With DFT (PBE), we obtain for NiCu [P4/nmm] a volume of the unit cell (Z = 2) of 45.59 Å³. With DFT (PBE), we obtain for SnMg4Si [P4/mmm] a volume of the unit cell of 142.4 Å³ and a number of atoms in the cell of 6. Calculations on Al2NiCo2Ru [P3m1] with DFT-LDA (remark: doubtful) yield a volume of the unit cell (6 atoms) of 68.09 Å³ and a volume per atom of 11.35 Å³. With HSE06 hybrid DFT, we obtain for Ga3Fe4 [I4/mmm] a volume of the unit cell (14 atoms) of 191.3 Å³ and a volume per atom of 13.66 Å³. Calculations on FeAg3Cl6 [R3] with r²SCAN+rVV10 yield a volume of the unit cell (hexagonal axes) of 657.3 Å³ and a number of formula units Z of 3. Calculations on Cu2ScO4 [I4_1/a] with DFT (PBEsol) yield a volume of the unit cell of 273.1 Å³ and a number of formula units Z of 4. With r2SCAN meta-GGA, we obtain for Co3NiGe6Te6 [R-3] a volume of the unit cell (hexagonal axes, Z = 6) of 2014 Å³. Calculations on CdHg2Te2S [Cmc2_1] with r²SCAN+rVV10 yield a volume of the unit cell of 749.8 Å³ and a number of atoms in the cell of 24.